Simulation summary

formula & symmetry & system & theory & result \\
\hline
rhombohedral Mg2Au4ZnGe & R-3m, rhombohedral & - & r2SCAN meta-GGA & plasma frequency 6.36 eV; rms Fermi velocity 9.77 ×10⁵ m/s; resistivity times mean free path 12.6 ×10⁻¹⁶ Ω m²; lowest plasma frequency 5.88 eV; highest plasma frequency 6.58 eV; resistivity times mean free path along best axis 11.9 ×10⁻¹⁶ Ω m² \\
melilite-type La2Be2GeO7 & - & at 300 K & r2SCAN meta-GGA & lattice thermal conductivity 6.9 W/(m K); isotopically pure lattice thermal conductivity 6.9 W/(m K); lattice thermal conductivity in 100 nm grains 3.8 W/(m K); lattice thermal diffusivity 2.8 mm²/s; isochoric heat capacity 2.41 MJ/(m³ K); heat capacity weighted anharmonic linewidth percent of frequency 2.0 \\